| formula | symmetry | functional | remark | calculated absorption onset relative to the band gap [eV] | direct absorption onset at α = 10 μm⁻¹ [eV] | coefficient of direct absorption for 589 nm light [per μm] | maximum theoretical PV efficiency for a 0.5-micrometer-thick absorber (direct absorption only) [%] |
|---|---|---|---|---|---|---|---|
| NaCeTeSe | R3m, No. 160 | r²SCAN+rVV10 shifted to the HSE06 gap | - | 0.16 | 3.83 | 0.00 | 8.5 |
| Rb2NaGaSb2 | Ibam | r²SCAN+rVV10 shifted to the HSE06 gap | - | 0.32 | 2.04 | 14 | 23.4 |
| antimony thiophosphate | P-1, No. 2 | r²SCAN+rVV10 shifted to the HSE06 gap | - | 0.14 | 3.10 | 0.00 | 5.9 |
| Ce2AcCuN4 | Cmcm, No. 63 | r²SCAN shifted to the HSE06 gap | - | 0.04 | 1.99 | 15 | 25.7 |
| Tl2Bi2SnO6 | P-3 | r²SCAN+rVV10 shifted to the HSE06 gap | - | 0.89 | 3.84 | 0.00 | 2.0 |
| KNd3Te8 | P21/c, No. 14 | r²SCAN+rVV10 shifted to the HSE06 gap | 4f levels left out | 0.17 | 1.14 | 53 | 25.3 |
| gold(II) fluoride | Cmce, No. 64 | r²SCAN+rVV10 shifted to the HSE06 gap | - | 0.28 | 2.51 | 0.00 | 11.0 |
| CuInBr4 | P-42c | r²SCAN+rVV10 shifted to the HSE06 gap | - | 0.05 | 3.34 | 0.00 | 10.1 |
| La3O3S | R-3, No. 148 | r²SCAN shifted to the HSE06 gap | - | 0.19 | 1.18 | 15 | 24.7 |
| Ag2HfTeO6 | R3, No. 146 | r²SCAN shifted to the HSE06 gap | - | 0.53 | 4.03 | 0.00 | 8.9 |
| indium thioiodide | Pmmn, No. 59 | r²SCAN+rVV10 shifted to the HSE06 gap | - | 0.69 | 3.24 | 0.00 | 4.8 |
| TlSr2MnO5 | P4/mmm, No. 123 | r²SCAN+U shifted to the HSE06 gap | - | 0.88 | 3.02 | 0.00 | 3.2 |
| Ca2YMoO6 | C2/m, No. 12 | r²SCAN+U shifted to the HSE06 gap | - | 1.08 | 3.38 | 0.66 | 8.4 |
| SrHfVO5 | C2/c, No. 15 | r²SCAN+U shifted to the HSE06 gap | - | 0.33 | 5.46 | 0.00 | 5.6 |
| SrLaAuSe3 | P21/m | r²SCAN+rVV10 shifted to the HSE06 gap | - | 0.03 | 2.95 | 6.1 | 26.3 |
| Cs2KNbBr6 | C2/m, No. 12 | r²SCAN+rVV10 shifted to the HSE06 gap | - | 0.19 | 4.42 | 0.00 | 7.3 |
| PaOSeI | R3m, No. 160 | r²SCAN+rVV10 shifted to the HSE06 gap | - | 0.17 | 1.95 | 15 | 24.9 |
| NaGdTe2 | R-3m | r²SCAN+rVV10 shifted to the HSE06 gap | - | 0.38 | 2.78 | 0.59 | 15.8 |
| Cs3Na2SnP3 | Cmce, No. 64 | r²SCAN+rVV10 shifted to the HSE06 gap | - | 0.16 | 2.56 | 0.95 | 18.9 |
| K3Ce2TiS6 | C2/m, No. 12 | r²SCAN+rVV10 shifted to the HSE06 gap | - | 0.01 | 2.37 | 0.00 | 12.3 |
| Tl3SnV2F9 | P-3m1 | r²SCAN+U shifted to the HSE06 gap | - | 0.04 | 4.51 | 1.1 | 18.6 |
| Rb2PtI2Cl4 | I4/mmm, No. 139 | r²SCAN+rVV10 shifted to the HSE06 gap | - | 0.51 | 2.46 | 1.3 | 15.6 |
| Tl2FePuO8 | P-1, No. 2 | r²SCAN shifted to the HSE06 gap | - | 0.21 | 2.73 | 4.0 | 25.0 |
| CsNaMg2Sb2 | P4mm, No. 99 | r²SCAN+rVV10 shifted to the HSE06 gap | - | 0.13 | 2.38 | 4.9 | 27.3 |